DFT results

Compound; Symmetry; System; Theory; Calculated energy gap [eV]; experiment
orthorhombic ScSbTe3; Pnma; -; HSE; 1.15; -
monoclinic SrLaMgTaO6; Pc; -; HSE; 5.82; -
cubic Sr2GaRuO6; Pm-3m; -; HSE; 1.89; -
orthorhombic (NO2)8NbSb7F48; Immm; -; HSE; 5.74; -
trigonal bismuth oxide fluoride (BiOF); P3m1; -; rVV10; 1.70; BiOF (P4/nmm): band gap 3.4 eV
tetragonal YAuCu; I4mm; -; optB88-vdW; 0.00; -
rhombohedral Y6WO12; R-3; -; HSE; 4.56; -
hexagonal LaCo2Al9; P6/mmm; -; r²SCAN; 0.00; -
tetragonal LiInGe2P4; I-4; -; HSE; 1.89; -
Ba2SrY3Ag3Al3; Imm2; -; r²SCAN; 0.00; -
GaAl3P4; P3m1; on the lattice of GaAl3As4; TASK; 2.54; -
tetragonal RbMgAs; P4/nmm; -; HSE; 1.78; -